r2SCAN+rVV10 run on CsIn2GaTh3Te3 [Cm, No. 8] finished: unit cell volume (Z = 4) = 1422 Å³
optB88-vdW run on wurtzite indium arsenide finished: conventional cell volume (4 atoms) = 119.9 Å³
PET-OMat-S (machine-learned potential) run on TaPdZn2 [P4/mmm, No. 123] finished: volume of the unit cell = 61.27 Å³, number of formula units Z = 1
r²SCAN run on Cu2MgHfO4 [P2/m, No. 10] finished: unit-cell volume (8 atoms) = 99.44 Å³
r²SCAN run on Cd3InTa2Pd18 [I4mm] finished: cell volume V (48 atoms) = 753.5 Å³
r²SCAN run on DySeF [P4/nmm] finished: volume of the unit cell (Z = 2) = 105.5 Å³
TPSS run on TiZr2N3 [P-3m1, No. 164] finished: volume of the conventional unit cell (6 atoms) = 67.62 Å³
r2SCAN+rVV10 run on W2Nb3C5 [P-6m2, No. 187] finished: unit-cell volume (Z = 1) = 110.2 Å³
HISS+SOC run on BeCuAgSnTe4 [I-4, No. 82] finished: conventional cell volume (Z = 2) = 454.5 Å³
r2SCANh run on inverse spinel magnesium gallate [P4_122, No. 91] finished: unit cell volume (Z = 4) = 280.3 Å³
r²SCAN run on Re4OsC2 [P6_3/mmc, No. 194] finished: conventional cell volume = 166.5 Å³, number of formula units Z = 2
HSE06 run on double perovskite Ba2ZnMoO6 finished: conventional cell volume = 531.9 Å³, number of atoms in the cell = 40, volume per atom = 13.30 Å³
r2SCAN+rVV10 run on YSc2Te [Cmcm, No. 63] finished: unit cell volume (16 atoms) = 405.6 Å³
r²SCAN run on BaPdZnAl [R3m] finished: unit-cell volume (hexagonal axes, 12 atoms) = 298.5 Å³
r²SCAN run on CuAl6Si2 [P-62m] finished: volume of the conventional unit cell = 139.7 Å³, number of formula units Z = 1
r²SCAN run on Al4BP5 [I-4m2] finished: conventional cell volume (20 atoms) = 372.5 Å³
PET-OMat-S (machine-learned potential) run on MgHfRhGa [F-43m] finished: volume of the unit cell (Z = 4) = 272.8 Å³
PET-OMat-S (machine-learned potential) run on HfZrTi2Pd2 [I4/mmm, No. 139] finished: volume of the conventional unit cell = 432.7 Å³, number of formula units Z = 4
HSE06+D3 run on Ge2HCl5 [P2_1/c, No. 14] finished: volume of the conventional unit cell (Z = 4) = 941.7 Å³
PBEsol run on CdZn2STe2 [I-4m2, No. 119] finished: volume of the unit cell = 319.4 Å³, number of atoms in the cell = 12, volume per atom = 26.62 Å³
r2SCAN+U+rVV10 run on InGaTiF6 [C2] finished: conventional cell volume = 314.1 Å³, number of atoms in the cell = 18
LDA run on SnGeS4 [I-4] (remark: doubtful: it relaxed to a cell whose proportions differ from the given one's by over 8%) finished: conventional cell volume = 281.6 Å³, number of formula units Z = 2
PBEsol run on WN [F-43m] finished: unit cell volume = 98.59 Å³, number of formula units Z = 4, volume per atom = 12.32 Å³
PBEsol run on monoclinic zirconia finished: conventional cell volume (Z = 4) = 139.8 Å³
PET-MAD-S 1.6 (machine-learned potential) run on L11 NiCu finished: unit cell volume (hexagonal axes, Z = 3) = 64.83 Å³
PBE run on Na2TiAs2 [Ibam, No. 72] finished: volume of the conventional unit cell (20 atoms) = 522.2 Å³
MACE-MPA-0 (machine-learned potential) run on Mg2HgS2Se [Cm] finished: unit cell volume = 309.2 Å³, number of atoms in the cell = 12, volume per atom = 25.77 Å³
r²SCAN run on Sc9MgIn2 [P4/mmm, No. 123] finished: unit cell volume (12 atoms) = 282.7 Å³
PBEsol run on CsScCl4 [P4_2/nmc, No. 137] finished: cell volume V (12 atoms) = 447.0 Å³, volume per atom = 37.25 Å³
r2SCANh run on Sr23ScSn4O32 [Cmmm, No. 65] finished: unit cell volume (120 atoms) = 2046 Å³
rev-vdW-DF2 run on Cd2Sn2TeSSe2 [Cm, No. 8] finished: volume of the conventional unit cell = 432.8 Å³, number of formula units Z = 2
r2SCAN+rVV10 run on Ba2PtAuAs2 [P-6m2, No. 187] finished: volume of the unit cell (6 atoms) = 157.9 Å³, volume per atom = 26.32 Å³